{"formula": "Hf3V8Mo", "sg": "R3m", "xc": "r2SCAN", "electric field gradient (EFG) Vzz at molybdenum nuclei [×10²¹ V/m²]": -2.09, "asymmetry parameter η of the Mo EFG tensor": 0.00, "magnitude of the Mo quadrupole coupling constant [MHz]": 1.11, "highest-frequency Mo NQR line [MHz]": 0.334}
{"formula": "RbPtO₆I", "sg": "No. 163", "xc": "r2SCAN", "conduction-band effective mass [m0]": 2.65}
{"formula": "hafnon (HfSiO₄)", "case": "Si-on-Hf antisite defect", "xc": "HSE06", "net magnetic moment of the defect with charge +1 [μ_B]": 1, "net magnetic moment of the defect with charge 0 [μ_B]": 0, "net magnetic moment of the defect with charge -1 [μ_B]": 1, "net magnetic moment of the defect with charge -2 [μ_B]": 0}
{"formula": "NbRuRhIr", "sg": "Pmmm", "xc": "r2SCAN", "bare Drude plasma energy [eV]": 6.30, "minimum Drude plasma frequency over polarization directions [eV]": 5.80, "lowest bulk plasmon energy [eV]": 9.88, "solar absorptivity of the opaque material [%]": 34, "luminous transmittance of a 10 nm thick film [%]": 8, "hyperbolic spectral bandwidth Δ(ħω) [eV]": 0.00}
{"formula": "TaV₂Mo₅", "sg": "No. 139", "case": "on the lattice of TaNb2Mo5", "xc": "PET-OMAD-S (machine-learned potential)", "lowest Γ-point phonon frequency excluding acoustic modes (imaginary reported as negative) [cm⁻¹]": 124.4}
{"formula": "NbIr", "sg": "P2/m", "xc": "r2SCAN", "optical reflectance for 589 nm light [%]": 55.66, "refractive index at 589 nm": 3.681, "extinction coefficient at 589 nm": 3.361, "refractive index at 193 nm": 1.439, "extinction coefficient at 193 nm": 2.839}
{"formula": "ZrOTe", "sg": "No. 129", "xc": "r2SCAN + SOC", "remark": "The undoped crystal's own electrons and holes change the coefficient by 10 μV/K or more up to 10¹⁸ per cm³ at 600 K and up to 10¹⁹ at 900 K, and the second set's often at heavier doping and lower temperature too. Those values hang on the gap, and on giving electrons and holes the same relaxation time. r2SCAN usually makes a gap too narrow. HSE06 gives these bands a gap of 1.04 eV", "a-axis electrical conductivity per relaxation time σ/τ of the undoped material at 600 K [×10¹⁸ per Ω m s]": 0.030, "a-axis electrical conductivity per relaxation time σ/τ of the undoped material at 900 K [×10¹⁸ per Ω m s]": 0.47, "σcc/τ at zero doping and T = 600 K [×10¹⁸ per Ω m s]": 0.0092, "σcc/τ at zero doping and T = 900 K [×10¹⁸ per Ω m s]": 0.13}
{"formula": "TaWN", "sg": "No. 129", "xc": "r2SCAN", "net spin moment [μB/atom]": 0.00}
{"formula": "RbAlCl₄", "sg": "No. 62", "xc": "HSE06", "computed band-gap energy [eV]": 6.86}
{"formula": "HfZrO4", "sg": "Pc", "case": "La on Zr's site next to Sc on Hf's site, an ordered alloy", "xc": "HSE06", "remark": "shallow levels aren't counted", "minimum stable defect charge q [e]": -2}
{"formula": "crystalline Mo3Tl on amorphous HfO2 with 7 O/nm² between them", "xc": "r2SCAN with HSE06 band edges", "remark": "a learned potential made the glass; doubtful", "p-type Schottky barrier height [eV]": 3.206}
{"formula": "CeMgInBr₆", "sg": "No. 163", "xc": "r2SCAN+U", "Ce 5d orbital occupancy per atom": 1.6, "Ce 4f orbital occupancy per atom": 1.2, "barycentre of the filled part of the Ce 4f band referenced to the valence band edge Ev [eV]": -0.17, "In 5s orbital occupancy per atom": 2.0, "barycentre of the filled part of the In 5s band referenced to the valence band edge Ev [eV]": -2.31, "In 5p orbital occupancy per atom": 0.7}
{"formula": "Y₂Cu₂O₅", "sg": "No. 12", "xc": "r2SCAN+U", "mean Bader charge on yttrium atoms [e]": 2.24, "mean Bader charge on copper atoms [e]": 1.06, "mean Bader charge on oxygen atoms [e]": -1.32}
{"formula": "YAlO₃", "sg": "No. 62", "case": "H interstitial", "xc": "DD-RSH-CAM", "trap level Et − Ev (-/+) [eV]": 5.71, "trap depth Ec − Et (-/+) [eV]": 3.22}
{"formula": "MgAl₅", "sg": "No. 194", "xc": "r2SCAN", "mean imaginary relative permittivity ε″ due to interband transitions in the 800–2500 nm range": 111.2, "mean absorption cross section per unit volume of a small sphere in water at wavelengths from 700 to 1350 nm [μm² per μm³]": 0.7, "mean absorption cross section per unit volume of a small sphere in water at wavelengths from 400 to 700 nm [μm² per μm³]": 2.9}
{"formula": "CuZnGaSe3", "sg": "Cc", "xc": "PBEsol", "E_rel (reference: Cm ordering, 71% unlike pairs) [meV per atom]": -1.243}
{"formula": "ordered In₀.₅Ga₁.₅Ge₂O₇", "sg": "No. 166", "xc": "PBEsol", "conduction-band effective mass [m0]": 0.19}
{"formula": "ZnNiCoF₆", "sg": "No. 163", "xc": "r2SCAN+U", "ratio of bulk modulus to shear modulus": 2.62, "speed of sound (longitudinal) [km s⁻¹]": 5.92, "transverse sound velocity [km s⁻¹]": 2.98, "vm [km s⁻¹]": 3.34, "T_Debye [K]": 445, "minimum lattice thermal conductivity [W/mK]": 1.3}
{"formula": "TlTiSn₂Cl₈", "sg": "No. 2", "xc": "r2SCAN+U+rVV10", "absolute value of the spin moment μS at the Ti site (SOC included) [μ_B]": 0.82, "total spin magnetization with SOC [μB per formula unit]": 1.00}
{"formula": "MgNi₆Sn₆", "sg": "No. 191", "xc": "r2SCAN", "mean Bader charge on magnesium atoms [e]": 1.60, "mean Bader charge on nickel atoms [e]": -0.31, "mean Bader charge on tin atoms [e]": 0.05}
{"formula": "MgHgZn2S4", "sg": "I-42m", "xc": "a search for surface states (r2SCAN+rVV10)", "remark": "may differ on a face or cut of like energy", "computed intrusion of empty surface bands into the bulk gap [eV]": 0.00, "computed extent of occupied surface states into the band gap [eV]": 0.17, "computed total in-gap energy width of surface states [eV]": 0.17}
{"formula": "NiAs-type BaO", "sg": "No. 194", "case": "-1.2% uniaxial strain along [1-100]", "expt.": "unstrained BaO (Fm-3m): electronic permittivity 4 (298 K); unstrained BaO (rock-salt, Fm-3m): refractive index 1.98 (at 589 nm)", "xc": "SG4", "lowest Γ-point phonon frequency excluding acoustic modes (imaginary reported as negative) [cm⁻¹]": 80.79, "mean high-frequency relative permittivity": 4.694, "static refractive index n(0) averaged over directions": 2.166}
{"formula": "Se₂Cl₂", "sg": "No. 14", "xc": "r2SCAN+rVV10", "remark": "without LO-TO splitting", "top zone-centre optical mode [cm⁻¹]": 336}
{"formula": "Hf2Zr3Zn", "sg": "P4/mmm", "xc": "r2SCAN", "Hf 5d orbital occupancy per atom": 3.0, "centre of gravity of the occupied Hf 5d states with respect to the Fermi energy [eV]": -1.48, "Zr 4d orbital occupancy per atom": 3.2, "centre of gravity of the occupied Zr 4d states with respect to the Fermi energy [eV]": -1.50, "Zn 3d orbital occupancy per atom": 9.9, "centre of gravity of the occupied Zn 3d states with respect to the Fermi energy [eV]": -7.31}